{"formula": "triclinic CrPSe3", "sg": "P-1, no. 2", "xc": "r2SCAN+rVV10", "in-plane hole mass [m0]": 1.6, "mh* (DOS) [m0]": 2.4, "effective valence band density of states (300 K) [cm^-3]": 9.2e+19, "energy separation to the next valence band of the same spin [eV]": 0.17, "absolute energy difference between the majority- and minority-spin VBMs [eV]": 0.27}
{"formula": "Al4Si", "sg": "I4/m", "xc": "r2SCAN meta-GGA", "Drude plasma energy ħΩ_p [eV]": 11.37, "root mean square (RMS) electron velocity on the Fermi surface [×10⁵ m/s]": 14.0, "resistivity–mean free path product (ρλ) [×10⁻¹⁶ Ω m²]": 5.53, "minimum unscreened plasma frequency [eV]": 11.33, "largest principal plasma frequency [eV]": 11.38, "electrical resistivity times electron mean free path (ρ·λ) for transport along the best axis [×10⁻¹⁶ Ω m²]": 5.49}
{"formula": "hexagonal Au6Y2Ca", "sg": "P6/mmm, no. 191", "xc": "r2SCAN meta-GGA", "avg. Bader vol. (Ca) [Å^3]": 13.4, "avg. Bader vol. (Y) [Å^3]": 15.5, "avg. Bader vol. (Au) [Å^3]": 25.5}
{"formula": "trigonal CrBiTeO6", "sg": "P-31c, no. 163", "xc": "HSE06 hybrid DFT", "calculated minimum direct band gap [eV]": 3.67, "calculated SOC-corrected band gap [eV]": 3.41}
{"formula": "trigonal ScLiSe2", "sg": "P3m1, no. 156", "xc": "DFT (PBEsol)", "harmonic mean of the directional hole effective masses [m0]": 0.368, "elastic constant C11 [GPa]": 93.53, "elastic constant C12 [GPa]": 27.73, "elastic constant C13 [GPa]": 23.68, "elastic constant C33 [GPa]": 76.55}
{"formula": "monoclinic ordered In0.6Al0.4P (1 0 0) surface", "sg": "C2, no. 5", "case": "slab thickness = 9.0 Å", "xc": "r2SCAN meta-GGA", "surface ionization energy [eV]": 4.84}
{"formula": "cubic GeTe", "sg": "Fm-3m, no. 225", "xc": "HSE06 with spin–orbit coupling", "electron effective mass m* [m0]": 0.09}
{"formula": "trigonal V2TmK2RbO8", "sg": "P-3m1, no. 164", "xc": "DFT (PBEsol)", "energy to promote an f electron to empty band states (Hubbard-I limit) [eV]": 5.5}
{"formula": "tetragonal Au7Mn", "sg": "I4/mmm, no. 139", "xc": "r2SCAN meta-GGA", "E_f [eV/atom]": -0.09}
{"formula": "tetragonal WSi2", "sg": "I4/mmm, no. 139", "xc": "r2SCAN with spin–orbit coupling", "remark": "The undoped crystal's own electrons and holes change the coefficient by 10 μV/K or more up to 10²⁰ per cm³ at 300 K, up to 10²¹ at 600 K and up to 10²¹ at 900 K, and the second set's often at heavier doping and lower temperature too. Those values, of which some even have their sign reversed, hang on the overlap, and on giving electrons and holes the same relaxation time. HSE06 gives these bands no gap", "Seebeck coefficient α at room temperature without doping [μV K⁻¹]": -1, "Seebeck coefficient α at 600 K without doping [μV K⁻¹]": -1, "Seebeck coefficient α at 900 K without doping [μV K⁻¹]": 0}
{"formula": "cubic Pd3Li4KF12", "sg": "Im-3, no. 204", "xc": "r2SCAN meta-GGA", "average interband ε₂ between 800 and 2500 nm": 0.64}
{"formula": "triclinic C7H7BrN2S", "sg": "P-1, no. 2", "xc": "r2SCAN+rVV10", "electron DOS effective mass [m0]": 5.4, "300 K effective density of conduction-band states NC [cm^-3]": 3.1e+20, "energy separation to the next conduction band [eV]": 0.12, "effective mass (holes) [m0]": 6.5, "mh* (DOS) [m0]": 8.5, "effective valence band density of states (300 K) [cm^-3]": 6.2e+20}
{"formula": "trigonal AlGa2Sb3", "sg": "P31m, no. 157", "case": "Pb(Al), 1 in every 6 substituted", "xc": "HSE06 hybrid DFT", "remark": "doubtful", "ΔE_sub [eV]": 1.60}
{"formula": "orthorhombic AlOCl", "sg": "Pmmn, no. 59", "xc": "r2SCAN+D3(BJ)", "lowest zone-center optical phonon frequency (negative if imaginary) [cm^-1]": 132.0, "mean κ_lat (T = 300 K) [W m-1 K-1]": 21.61, "directionally averaged lattice thermal conductivity at room temperature without isotope scattering [W m-1 K-1]": 22.31}
{"formula": "spinel Co3Se4", "sg": "Fd-3m", "xc": "HSE06 hybrid DFT", "clamped-ion dielectric permittivity ε(∞)": 13.6, "refractive index": 3.68, "linear birefringence": 0.000, "optical reflectivity at photon energies below Eg": 0.328, "electronic part of the polarisability (αel) [Å³ per formula unit]": 24.0}
{"formula": "tetragonal CrWB2", "sg": "I-4m2, no. 119", "xc": "r2SCAN meta-GGA", "DOS at the Fermi level (SOC included) [per eV per atom]": 0.27, "spin-orbit-corrected cohesive energy E_coh [eV/atom]": 6.26}
{"formula": "tetragonal HgCuAgGeS4", "sg": "I-4, no. 82", "xc": "PET-MAD-S 1.6 (machine-learned potential)", "shear modulus (VRH average) [GPa]": 19.93, "E_Hill [GPa]": 54.07, "elastic constant C11 [GPa]": 80.82, "elastic constant C12 [GPa]": 57.55, "elastic constant C13 [GPa]": 53.86, "elastic constant C33 [GPa]": 73.27}
{"formula": "triclinic C11H8BrN3O", "sg": "P-1, no. 2", "xc": "r2SCAN+rVV10", "N 2p PDOS per atom integrated over occupied states": 3.5, "barycentre of the filled part of the N 2p band referenced to the valence band edge Ev [eV]": -4.82, "Br 4p PDOS per atom integrated over occupied states": 5.0, "barycentre of the filled part of the Br 4p band referenced to the valence band edge Ev [eV]": -2.55}
{"formula": "tetragonal Pb2In", "sg": "I4/mmm, no. 139", "xc": "DFT (PBEsol)", "remark": "without LO-TO splitting", "highest optical phonon frequency at Γ [cm^-1]": 89}
{"formula": "rhombohedral MnCaSr3O6 (01-12) surface", "sg": "R-3c, no. 167", "case": "a half-occupied layer of SrCa termination above O", "xc": "r2SCAN+U", "change in distance of the outermost Sr atoms from the slab midplane on relaxation [Å]": -0.22, "change in distance of the outermost Ca atoms from the slab midplane on relaxation [Å]": -0.03}
{"formula": "Y2Pd5Cu5", "sg": "Pmmm", "xc": "r2SCAN meta-GGA", "product of resistivity and electron mean free path along the least favourable axis [×10⁻¹⁶ Ω m²]": 22.8}
{"formula": "Li2CeUF8", "sg": "I-4", "xc": "r2SCAN+U", "energy above the hull (EAH) [meV per atom]": 39, "mass per unit volume [g cm⁻³]": 5.56}
{"formula": "monoclinic URb2Te2Se", "sg": "C2/m, no. 12", "xc": "r2SCAN+rVV10", "average volume per atom [Å^3/atom]": 37.4}
{"formula": "monoclinic Pd2AgO4", "sg": "C2/m, no. 12", "xc": "r2SCAN meta-GGA", "principal EFG component Vzz at the Ag site [×10²¹ V/m²]": -12.6, "asymmetry parameter η of the Ag EFG tensor": 0.41}